* NiPtIrO<sub>6</sub> (P-31c, No. 163): r2SCAN+U nearest neighbours (Ir–O) 1.94 Å, nearest neighbours (Pt–O) 1.99 Å, nearest neighbours (Ni–O) 2.09 Å